DFT results

[r2SCAN] SrCo2Al9 (P6/mmm): highest phonon energy = 60 meV